Simulation summary

r2SCAN meta-GGA gives Y3Zr4 (space group P63/m) an E_f of 0.1 eV/atom.